PET-OMAD-S (machine-learned potential) run on LaRu3Si2 (space group P6/mmm) finished: unit cell volume = 98.09 Å³, number of atoms in the cell = 6, volume per atom = 16.35 Å³
r2SCAN+rVV10 run on Zr2AlN (space group P63/mmc) finished: conventional cell volume (8 atoms) = 130.5 Å³
SevenNet-0 (machine-learned potential) run on HfZr3O8 (space group C2/m) finished: unit cell volume = 270.1 Å³, number of atoms in the cell = 24
HSE03 run on orthorhombic Pd₅Mn (space group Cmmm) finished: unit cell volume (Z = 2) = 180.7 Å³
PBEsol run on rhombohedral Zn₆S₃Se₂Te (space group R3m) finished: volume of the unit cell (hexagonal axes) = 779.6 Å³, number of formula units Z = 3, volume per atom = 21.65 Å³
r2SCAN+rVV10 run on CaZn2F6 (space group P-31m) finished: volume of the conventional unit cell = 115.0 Å³, number of atoms in the cell = 9
B3LYP run on FeB-type PtY (space group Pnma) finished: cell volume V = 183.4 Å³, number of atoms in the cell = 8
r2SCAN run on hexagonal LiSrP (space group P6̄m2) finished: volume of the conventional unit cell (3 atoms) = 67.51 Å³
r2SCAN+U run on Sc3GaTi2O10 (space group P21) finished: volume of the unit cell (32 atoms) = 346.6 Å³
SevenNet-0 (machine-learned potential) run on W3Mo2 (space group I4/mmm) finished: unit cell volume = 161.4 Å³, number of atoms in the cell = 10, volume per atom = 16.14 Å³
PBE run on Ga3As2Sb (space group P3m1) finished: unit cell volume (Z = 1) = 155.2 Å³
PBEsol run on tetragonal Pb₂Ru (space group P4₂/mnm) finished: cell volume V = 153.2 Å³, number of formula units Z = 2
rVV10 run on TiMoS2Se2 (space group P3m1) finished: conventional cell volume (Z = 1) = 123.0 Å³
MACE-MPA-0 (machine-learned potential) run on trigonal Al₂Ti₄CO (space group P3̄m1) finished: unit cell volume = 107.3 Å³, number of atoms in the cell = 8
r2SCAN run on tetragonal PdY₂RaO₅ (space group P4/mbm) finished: unit cell volume = 254.7 Å³, number of atoms in the cell = 18
PBEsol run on orthorhombic ZnCaO₂ (space group Pmmn) finished: unit cell volume = 92.67 Å³, number of atoms in the cell = 8
r2SCAN+D4 run on Cd2SF2 (space group Cc) finished: conventional cell volume (20 atoms) = 357.8 Å³, volume per atom = 17.89 Å³
r2SCAN+rVV10 run on HfPd7As2 (space group I4/mmm) finished: volume of the unit cell = 324.2 Å³, number of formula units Z = 2
r2SCAN run on tetragonal CuRh₂Nb (space group P4/mmm) finished: cell volume (Z = 1) = 56.12 Å³
rev-vdW-DF2 run on Co2S (space group Cmcm) finished: cell volume (12 atoms) = 165.0 Å³
LDA run on tetragonal ZrSiS (space group P4/nmm) finished: unit-cell volume = 97.30 Å³, number of atoms in the cell = 6
optB86b-vdW run on rhombohedral Pb₄BaSb₂Te₃ (space group R3̄m) finished: volume of the unit cell (hexagonal axes) = 1047 Å³, number of atoms in the cell = 30, volume per atom = 34.89 Å³
revPBE run on tetragonal Hf₂N (space group P4₂/mnm) finished: volume of the conventional unit cell = 94.89 Å³, number of atoms in the cell = 6
LDA run on Zn3Al3SbAs2Se3 (space group Cm) finished: cell volume = 552.6 Å³, number of formula units Z = 2, volume per atom = 23.02 Å³
r2SCAN run on Au (space group Fm-3m) finished: cell volume V (4 atoms) = 70.37 Å³
r2SCAN+rVV10 run on tetragonal Tl₂CdGePo₄ (space group I4̄2m) finished: cell volume (Z = 2) = 532.3 Å³
r2SCAN run on NaZr3O6 (space group Cm) finished: volume of the unit cell (Z = 2) = 257.9 Å³, volume per atom = 12.90 Å³
PET-MAD-S 1.6 (machine-learned potential) run on monoclinic GaZnHgAs₂ (space group P2/m) finished: conventional cell volume (Z = 1) = 105.5 Å³, volume per atom = 21.11 Å³
r2SCAN run on rhombohedral MnGa₄CuSe₈ (space group R3m) finished: unit cell volume (hexagonal axes) = 906.5 Å³, number of atoms in the cell = 42
rVV10 run on monoclinic As₂SeSBr₂ (space group Pm) finished: volume of the conventional unit cell = 159.4 Å³, number of formula units Z = 1, volume per atom = 26.56 Å³
PET-MAD-S 1.6 (machine-learned potential) run on trigonal InGaSb₂ (space group P3m1) finished: volume of the conventional unit cell = 127.9 Å³, number of formula units Z = 1, volume per atom = 31.98 Å³
rVV10 run on monoclinic C₂H₅Cl (space group P2₁/c) finished: unit cell volume = 321.3 Å³, number of formula units Z = 4, volume per atom = 10.04 Å³